{"formula": "rhombohedral double perovskite Ba2BiTaO6", "xc": "r2SCAN", "electrons per atom (filled shells, Ba 5p)": 5.9, "band centre from the valence band top (filled shells, Ba 5p) [eV]": -11.93, "electrons per atom (filled shells, Bi 6s)": 1.8, "band centre from the valence band top (filled shells, Bi 6s) [eV]": -8.43, "electrons per atom (filled shells, Bi 6p)": 1.3, "band centre from the valence band top (filled shells, Bi 6p) [eV]": -4.79}
{"formula": "Cl4 Hg3 Te1", "sg": "Pbca, orthorhombic", "xc": "r2SCAN+rVV10", "electrons per atom (filled shells, Hg 5d)": 9.9, "band centre from the valence band top (filled shells, Hg 5d) [eV]": -5.53, "electrons per atom (filled shells, Te 5s)": 1.9, "band centre from the valence band top (filled shells, Te 5s) [eV]": -10.46, "electrons per atom (filled shells, Te 5p)": 4.3, "band centre from the valence band top (filled shells, Te 5p) [eV]": -1.76}
{"formula": "Bi1 Gd1 Ni1", "sg": "F-43m, cubic", "xc": "r2SCAN", "electrons per atom (filled shells, Gd 5d)": 2.3, "band centre from the valence band top (filled shells, Gd 5d) [eV]": -2.44, "electrons per atom (filled shells, Gd 4f)": 7.1, "band centre from the valence band top (filled shells, Gd 4f) [eV]": -5.23, "electrons per atom (filled shells, Ni 3d)": 8.9, "band centre from the valence band top (filled shells, Ni 3d) [eV]": -1.67}
{"formula": "Co3ZnIn2", "sg": "P4/mmm", "xc": "r2SCAN", "electrons per atom (filled shells, Co 3d)": 8.0, "band centre from the Fermi level (filled shells, Co 3d) [eV]": -1.90, "electrons per atom (filled shells, Zn 3d)": 10, "band centre from the Fermi level (filled shells, Zn 3d) [eV]": -7.26, "electrons per atom (filled shells, In 5s)": 1.1, "band centre from the Fermi level (filled shells, In 5s) [eV]": -6.72}
{"formula": "Hf1 In1 Mg2", "sg": "P4/mmm, tetragonal", "xc": "r2SCAN", "electrons per atom (filled shells, Hf 5d)": 3.6, "band centre from the Fermi level (filled shells, Hf 5d) [eV]": -1.55, "electrons per atom (filled shells, In 5s)": 1.3, "band centre from the Fermi level (filled shells, In 5s) [eV]": -6.06, "electrons per atom (filled shells, In 5p)": 3.1, "band centre from the Fermi level (filled shells, In 5p) [eV]": -2.58}
{"formula": "Zn2Mn3O8", "sg": "P63mc", "xc": "r2SCAN+U", "electrons per atom (filled shells, Zn 3d)": 9.9, "band centre from the valence band top (filled shells, Zn 3d) [eV]": -4.49, "electrons per atom (filled shells, Mn 3d)": 4.8, "band centre from the valence band top (filled shells, Mn 3d) [eV]": -4.23, "electrons per atom (filled shells, O 2p)": 5.0, "band centre from the valence band top (filled shells, O 2p) [eV]": -3.34}
{"formula": "C19H16BrNO", "sg": "P21, monoclinic", "xc": "r2SCAN+rVV10", "electrons per atom (filled shells, C 2p)": 2.8, "band centre from the valence band top (filled shells, C 2p) [eV]": -5.05, "electrons per atom (filled shells, H 1s)": 0.7, "band centre from the valence band top (filled shells, H 1s) [eV]": -6.25, "electrons per atom (filled shells, O 2p)": 4.6, "band centre from the valence band top (filled shells, O 2p) [eV]": -4.31}
{"formula": "Ge5 Ti6", "sg": "Ibam, orthorhombic", "xc": "r2SCAN", "electrons per atom (filled shells, Ti 3d)": 3.0, "band centre from the Fermi level (filled shells, Ti 3d) [eV]": -1.78, "electrons per atom (filled shells, Ge 4s)": 1.4, "band centre from the Fermi level (filled shells, Ge 4s) [eV]": -9.06, "electrons per atom (filled shells, Ge 4p)": 3.1, "band centre from the Fermi level (filled shells, Ge 4p) [eV]": -3.19}